Simulation summary

Within DFT-r2SCAN, the cesium sodium rhodium chloride Cs₂NaRhCl₆ [Fm3̄m, #225] is found to have a formation enthalpy of -1.72 eV per atom.
Within DFT-r2SCAN, EuCe₂Si₂S₈ [Cc, #9] is found to have a formation enthalpy of -1.73 eV per atom.
the barium arsenide Ba₂As [I4/mmm, #139] was studied in r2SCAN+rVV10, where its formation enthalpy equals -1.08 eV per atom.
the lithium uranium titanium nitride Li₆UTi₂N₆ [P3̄1m, #162] was studied in DFT-r2SCAN, where its formation enthalpy equals -1.17 eV per atom.
C₂H₂AgN₃ [P1̄, #2] was studied in r2SCAN+rVV10, where its formation enthalpy equals 0.12 eV per atom.
Cs2CO3 [P21/c] was studied in DFT-r2SCAN, where its formation enthalpy equals -1.88 eV per atom. As measured, it has a formation enthalpy of -1127 kJ/mol.
Si2Se [Cmcm] was studied in r2SCAN+rVV10, where its formation enthalpy equals -0.20 eV per atom.
Within DFT-r2SCAN, the thallium ytterbium bromide TlYbBr₃ [Pm3̄m, #221] (remark: doubtful: two programs disagree under PBEsol) is found to have a formation enthalpy of -1.92 eV per atom.
Within r2SCAN+rVV10, LiZnCl3 [P-1] (no spin) is found to have a formation enthalpy of -1.67 eV per atom.
Within DFT-r2SCAN, the scandium hafnium nitride Sc₅Hf₃N₈ [R3̄m, #166] is found to have a formation enthalpy of -2.15 eV per atom.
the Ti-Nb-Ni compound TiNb₃Ni₄ [I4mm, #107] was studied in DFT-HSE06, where its formation enthalpy equals -0.21 eV per atom.
Within PET-OMat-S (machine-learned potential), Sn₃GeSe₄ [Cmc2₁, #36] (remark: doubtful: it includes the strain energy of another functional's geometry) is found to have a formation enthalpy of -0.38 eV per atom.
Within DFT-r2SCAN, Nb2P3 [Cmcm] is found to have a formation enthalpy of -0.57 eV per atom.
the cesium strontium titanium bromide CsSrTiBr₆ [P1, #1] was studied in r2SCAN+U+rVV10, where its formation enthalpy equals -1.88 eV per atom.
Within DFT-r2SCAN, the sodium lanthanum indium selenide NaLa₃In₂Se₈ [Cmc2₁, #36] is found to have a formation enthalpy of -1.65 eV per atom.
Ba5GeN2 [P21/m] was studied in DFT-r2SCAN, where its formation enthalpy equals -0.59 eV per atom.
Within DFT-PBEsol, the calcium iridium platinum nitride Ca₂IrPtN₂ [Pmmm, #47] is found to have a formation enthalpy of -0.73 eV per atom.
the aluminum telluride Al₂Te₅ [I4/m, #87] was studied in PET-OMat-S (machine-learned potential), where its formation enthalpy equals -0.33 eV per atom.
Within RPA@r2SCAN, LiN3 [R-3m] is found to have a formation enthalpy of 0.01 eV per atom. When LiN3 (C2/m) is measured, the formation enthalpy is 11 kJ/mol.
Within DFT-PBEsol, the magnesium cadmium selenide MgCdSe₂ [I4̄2d, #122] is found to have a formation enthalpy of -0.89 eV per atom.
the Ru-Ni compound Ru₅Ni₃ [P6̄m2, #187] was studied in GAM (remark: doubtful: it includes the strain energy of another functional's geometry), where its formation enthalpy equals 0.14 eV per atom.
Within DFT-r2SCAN, the Cu-Zn-Al compound Cu₂Zn₆Al [C2/m, #12] is found to have a formation enthalpy of -0.03 eV per atom.
Within DFT-r2SCAN, the Sc-Mg-Pt compound Sc₃MgPt₂ [Pmc2₁, #26] is found to have a formation enthalpy of -0.98 eV per atom.
the barium rhodium germanide BaRhGe₃ [I4mm, #107] was studied in DFT-r2SCAN, where its formation enthalpy equals -0.59 eV per atom.